First-principles data

With r²SCAN+rVV10, we obtain for C2H2AgN3 (space group P-1) a m_h* at 6° from [1−11] of 3.4 m_0, a m_h* at 4° from [1−1−1] of 6.3 m_0 and a m_h* at 18° from [110] of 10 m_0.
With r²SCAN+rVV10, we obtain for C13H12ClNO3S (space group P-1) a hole mass 10° off the a-axis of 4.8 m_0 and a hole mass 13° off the (010) normal of 13 m_0.
Calculations on LiAg2AsBr6 (space group R3) with r²SCAN+rVV10 yield a m_h* (ab plane) of 1.3 m_0 and a c-axis hole effective mass of 1.0 m_0.
With r²SCAN+rVV10, we obtain for C8H6F3NO (space group P-1) an a-axis hole mass m_h,a of 0.97 m_0.
Calculations on ordered CdTe0.75S0.25 (space group Pmm2) with r²SCAN+rVV10 yield an a-axis hole mass m_h,a of 0.18 m_0 and a c-axis hole effective mass of 0.86 m_0.
With r2SCAN meta-GGA, we obtain for Tl2SrP2O6 (space group C2/m) a m_h* (6° from c*) of 0.69 m_0, a m_h* along b of 2.1 m_0 and a hole mass 6° off the a-axis of 3.9 m_0.
With r2SCAN meta-GGA, we obtain for barium zinc oxysulfide (space group Cmcm) a c-axis hole effective mass of 0.43 m_0, a m_h* along b of 1.5 m_0 and an a-axis hole mass m_h,a of 2.2 m_0.
With r²SCAN+rVV10, we obtain for Tl3AgPu2Se6 (space group C2/m) a m_h* at 2° from [10−1] of 1.4 m_0, a m_h* along b of 3.0 m_0 and a m_h* at 3° from [101] of 6.0 m_0.
With r2SCAN meta-GGA, we obtain for pekovite (SrSi2B2O8) a m_h* along b of 10 m_0 and an a-axis hole mass m_h,a of 19 m_0.
With r²SCAN+U, we obtain for Mg6NiCoO8 (space group P4/mmm) a m_h* (ab plane) of 3.3 m_0 and a c-axis hole effective mass of 37 m_0.
Calculations on GaSnTaO6 (space group P-31c) with r2SCAN meta-GGA yield a m_h* (ab plane) of 9.8 m_0 and a c-axis hole effective mass of 1.4 m_0.
Calculations on Sb3AsS6 (space group P21/m) with r²SCAN+rVV10 yield a m_h* along b of 0.66 m_0, a m* of holes at 5° from the normal to (100) of 2.3 m_0 and a hole eff. mass (5° from c) of 6.3 m_0.
Calculations on K3Bi3SnS8 (space group R-3m) with r²SCAN+rVV10 yield a m_h* (ab plane) of 1.4 m_0 and a c-axis hole effective mass of 14 m_0.
With r2SCAN meta-GGA, we obtain for Li2Ti2CoRhSn2 (space group P-4m2) a m_h* (ab plane) of 1.3 m_0 and a c-axis hole effective mass of 3.6 m_0.
Calculations on Mn4OF8 (space group Cc) with r²SCAN+U yield a m_h* along [101] of 8.9 m_0 and a m_h* along b of 23 m_0.
With r²SCAN+rVV10, we obtain for Rb3Tb2DyTe6 (space group C2/m) a m_h* along b of 0.37 m_0, an a-axis hole mass m_h,a of 0.37 m_0 and a hole effective mass perpendicular to the ab plane of 2.5 m_0.
With r²SCAN+rVV10, we obtain for Pb2AcPaS6 (space group R3) a m_h* (ab plane) of 1.2 m_0 and a c-axis hole effective mass of 3.1 m_0.
Calculations on RbKPuBr6 (space group P-31c) with r²SCAN+rVV10 yield a m_h* (ab plane) of 8.0 m_0 and a c-axis hole effective mass of 2.0 m_0.
With r²SCAN+rVV10, we obtain for LaAgTe2 (space group P21/c) a m_h* at 4° from [101] of 0.16 m_0, a m_h* at 8° from [10−1] of 0.84 m_0 and a m_h* along b of 1.2 m_0.
Calculations on barium hexagallate (space group P63mc) with r2SCAN meta-GGA yield a m_h* (ab plane) of 2.9 m_0.
Calculations on CdZnSe2 (space group I-42d) with r²SCAN+rVV10 yield a m_h* (ab plane) of 0.71 m_0 and a c-axis hole effective mass of 0.70 m_0.
With r²SCAN+rVV10, we obtain for C11H17Br2InN4OS (space group P-1) a m_h* at 7° from [10−1] of 1.6 m_0, a m_h* at 30° from [101] of 7.2 m_0 and a hole effective mass at 2° from the b axis of 11 m_0.
With r²SCAN+rVV10, we obtain for Ca2PbMgTe4 (space group P2/m) a m_h* at 9° from [101] of 0.52 m_0, a m_h* along b of 1.3 m_0 and a m_h* at 9° from [10−1] of 5.6 m_0.
Calculations on Ti3O3N2 (space group Cmc21) with r2SCAN meta-GGA yield a c-axis hole effective mass of 1.2 m_0, an a-axis hole mass m_h,a of 2.0 m_0 and a m_h* along b of 7.0 m_0.